Calculated properties

r2SCAN predicts that Ca3RhIn3Sn2 in P-62m has a Ca 3d PDOS at E_F (states/eV/Ca atom) of 0.47, a Rh 4d PDOS at E_F (states/eV/Rh atom) of 0.60, an In 5s PDOS at E_F (states/eV/In atom) of 0.086, an In 5p PDOS at E_F (states/eV/In atom) of 0.63, a Sn 5s PDOS at E_F (states/eV/Sn atom) of 0.022 and a Sn 5p PDOS at E_F (states/eV/Sn atom) of 0.55.

r2SCAN predicts that Mg10Ag3Au3 in P-62m has a mean atoms-in-molecules (AIM) charge on Mg of 1.50 e, a mean atoms-in-molecules (AIM) charge on Ag of -2.25 e and a mean atoms-in-molecules (AIM) charge on Au of -2.75 e.

r2SCAN predicts that Ti2NbCo in P4/mmm has a magnetic moment per atom of 0.21 μB per atom.

r2SCAN+rVV10 gives AuBO3 in P2_1/c a bulk elastic modulus of 81 GPa.

PBE0 predicts that an interstitial hydrogen atom next to nitrogen on the oxygen site in A-type lanthanum oxide (remark: the host may rearrange around N_O–H_i(+6); N_O–H_i(+6) may not be converged; N_O–H_i(+5) may not be converged) has a (6+/5+) level relative to the valence band maximum of 1.28 eV.

r2SCAN gives the (10-10) surface of Hf2SnC MAX phase in P63/mmc an E_surf of 1.67 J/m2.

r2SCAN+rVV10 predicts that BiHfTe in R-3m has a V_zz at the Bi nucleus of -62.6 ×10²¹ V/m², an asymmetry parameter of the electric field gradient at Bi of 0.00, a magnitude of C_Q(Bi) of 639 MHz, a highest Bi NQR frequency of 106 MHz, a V_zz at the Hf nucleus of -12.0 ×10²¹ V/m² and an asymmetry parameter of the electric field gradient at Hf of 0.00.

r2SCAN+rVV10 predicts that C6H2KN3O7 in P21/m has an energy above hull (E_hull) of 652 meV/atom, a cohesion energy of 4.89 eV atom⁻¹ and a ρ_calc of 2.11 g/cc.

r2SCAN shifted to the HSE06 gap predicts that praseodymium oxyselenide in P-3m1 has a zero-frequency electronic refractive index of 2.26, an electronic dielectric constant of 5.09, a n(589 nm) of 2.34, a long-wavelength refractive-index anisotropy of 0.033, a 589 nm birefringence of 0.034 and an Abbe number (ν_d) of 22.

r2SCAN+rVV10 gives non-crystalline Si0.78B0.13Al0.09O0.405N0.99 (remark: a learned potential made the glass) a harmonic heat capacity at 500 K of 0.990 J g⁻¹ K⁻¹ and a harmonic heat capacity at 600 K of 1.06 J g⁻¹ K⁻¹.

r2SCAN+rVV10 with HSE06 band edges gives Pb on Bi's site in BiInTe2 in R3m (remark: The perfect crystal gains by a distortion that a defect or a carrier set off in another calculation, so it is probably unstable at 0 K, and these numbers are for the undistorted form) a (0/1−) level relative to the valence band maximum of 0.00 eV and a (0/1−) level's depth below the conduction band minimum of 0.15 eV.

r2SCAN gives GdFe2AsN in Cmcm a V_zz at the Gd nucleus of 10.5 ×10²¹ V/m², an asymmetry parameter of the electric field gradient at Gd of 0.23, a magnitude of C_Q(Gd) of 322 MHz, a highest Gd NQR frequency of 162 MHz, a V_zz at the Fe nucleus of -1.49 ×10²¹ V/m² and an asymmetry parameter of the electric field gradient at Fe of 0.91.

r2SCAN+rVV10 predicts that Ti4GeN3(10-12) in P6_3/mmc has an E_surf of 2.23 J/m2.

r2SCAN gives Sr2CoAlO6 in Fm-3m a cell volume per atom of 10.7 Å³/atom.

r2SCAN gives Ag2BiGaO4 in P-3m1 (remark: without LO-TO splitting) an ω_max(Γ) of 635 cm⁻¹.

PBEsol predicts that RbRh2F6 in Fd-3m has a shear modulus of elasticity of 14 GPa and a tensile modulus of 38 GPa.